Computed values

| formula | symmetry | method | remark | formation energy [eV per atom] | experiment |
|---|---|---|---|---|---|
| Pb$_{3}$Cd$_{2}$O$_{8}$ | C2/m | HSE06 hybrid DFT | doubtful: it includes the strain energy of another functional's geometry | -0.9 | - |
| Ba2PdSn3 | Fmmm | r2SCAN meta-GGA | - | -0.8 | - |
| Na$_{4}$HF$_{3}$ | Pm-3m | r2SCAN meta-GGA | - | -2.3 | - |
| Zn3AlCrN4 | P1 | r2SCAN meta-GGA | - | -0.5 | - |
| KBaHf2O6 | Fm-3m | HSE06 hybrid DFT | - | -2.9 | - |
| Al$_{3}$Ga$_{5}$Sb$_{4}$As$_{4}$ | Amm2 | TPSS | doubtful: it includes the strain energy of another functional's geometry | -0.2 | - |
| C$_{10}$H$_{16}$Cl$_{4}$N$_{6}$Pd | P-1 | r2SCAN+rVV10 | - | -0.3 | - |
| TiLi$_{5}$As$_{3}$ | P2$_{1}$/c | HSE06 hybrid DFT | - | -0.8 | - |
| Zr3CrAl2C2 | P3m1 | rSCAN | doubtful: it includes the strain energy of another functional's geometry | -0.6 | - |
| orthorhombic AgCNS | - | GGA-PBEsol | - | 0.3 | AgCNS (C2/c): formation enthalpy = 87.91 kJ/mol |
| K3Ag3Ta2S8 | C2/c | r2SCAN+rVV10 | - | -1.0 | - |
| RuCu$_{2}$EuSr$_{2}$O$_{8}$ | P4/mmm | r2SCAN meta-GGA | - | -2.0 | - |